orthorhombic GaLaO5Sr2 (Fmmm), Ga_La
functional: r²SCAN with HSE06 band edges
(+/0) CTL above the VBM: 0.82 eV
(+/0) CTL below the CBM: 4.17 eV
(0/2-) CTL above the VBM: 2.91 eV
(0/2-) CTL below the CBM: 2.08 eV

SrSiO3 (Pm-3m), P on Si's site
functional: DD-RSH-CAM
(+/-) CTL above the VBM: 4.53 eV
(+/-) CTL below the CBM: 1.61 eV

tetragonal BaMgO2 (P4/nmm), N_O, Wyck. 2c, x/a = 0.25, y/b = 0.25, z/c = 0.66
functional: HSE06
(+/0) CTL above the VBM: 1.01 eV
(+/0) CTL below the CBM: 3.18 eV
(0/-) CTL above the VBM: 2.45 eV
(0/-) CTL below the CBM: 1.73 eV

alpha-V2O5 (Pmmn), interstitial V
functional: r²SCAN+rVV10 with HSE06 band edges
remark: further charges may be stable
(5+/4+) CTL above the VBM: 0.86 eV
(5+/4+) CTL below the CBM: 2.40 eV
(4+/3+) CTL above the VBM: 1.36 eV
(4+/3+) CTL below the CBM: 1.90 eV

NASICON-type BaO24P6Zr4, Zr_Ba
functional: r²SCAN with HSE06 band edges
remark: further charges may be stable
(2+/+) CTL above the VBM: 3.64 eV
(2+/+) CTL below the CBM: 2.79 eV
(+/0) CTL above the VBM: 4.36 eV
(+/0) CTL below the CBM: 2.07 eV
(0/-) CTL above the VBM: 5.81 eV
(0/-) CTL below the CBM: 0.62 eV

M-YTaO4 (C2/c), O vacancy, site 8f at 0.24 0.47 0.21
functional: HSE06
(2+/+) CTL above the VBM: 3.52 eV
(2+/+) CTL below the CBM: 2.20 eV
(+/0) CTL above the VBM: 3.86 eV
(+/0) CTL below the CBM: 1.86 eV
(0/-) CTL above the VBM: 5.19 eV
(0/-) CTL below the CBM: 0.52 eV

tetragonal BeS4Zn3 (I-42m), Ni_Zn, on the 2a site, fractional coordinates 0, 0, 0
functional: r²SCAN with HSE06 band edges
(+/0) CTL above the VBM: 0.45 eV
(+/0) CTL below the CBM: 3.56 eV
(0/-) CTL above the VBM: 2.32 eV
(0/-) CTL below the CBM: 1.68 eV

CdZn3Se4 (P-43m), Se on Cd's site
functional: r²SCAN with HSE06 band edges
remark: further charges may be stable
(2+/+) CTL above the VBM: 0.29 eV
(2+/+) CTL below the CBM: 1.81 eV
(+/0) CTL above the VBM: 0.66 eV
(+/0) CTL below the CBM: 1.44 eV
(0/2-) CTL above the VBM: 1.80 eV
(0/2-) CTL below the CBM: 0.30 eV

hexagonal La2O3 (P-3m1), V_La–Sr_La center
functional: r²SCAN
remark: the host may rearrange around Sr_La–v_La(-2)
(2-/4-) CTL above the VBM: 0.94 eV

theta-Al2O3, V_O–Ga_Al center
functional: HSE06
(0/-) CTL above the VBM: 6.32 eV
(0/-) CTL below the CBM: 0.25 eV
(-/2-) CTL above the VBM: 6.40 eV
(-/2-) CTL below the CBM: 0.17 eV

Ag2CdSiS4 (Pmn21), S vacancy, site 2a at 0 0.39 0.87
functional: r²SCAN with HSE06 band edges
(2+/0) CTL above the VBM: 0.52 eV
(2+/0) CTL below the CBM: 1.68 eV
(0/-) CTL above the VBM: 1.82 eV
(0/-) CTL below the CBM: 0.38 eV
(-/2-) CTL above the VBM: 2.12 eV
(-/2-) CTL below the CBM: 0.08 eV

tetragonal As4CdGe2Mg (I-4), V_Cd
functional: r²SCAN+rVV10 with HSE06 band edges
remark: further charges may be stable
(2+/-) CTL above the VBM: 0.09 eV
(2+/-) CTL below the CBM: 1.03 eV
(-/2-) CTL above the VBM: 0.24 eV
(-/2-) CTL below the CBM: 0.87 eV